DFT results

K3CuO2 in Pnnm was studied in r2SCAN+U, where its net moment m per formula unit equals 0.00 Bohr magnetons.
monoclinic Nb$_2$PbO$_6$ in #15 was studied in r2SCAN+rVV10, where its magnetic moment per formula unit equals 0.00 μB.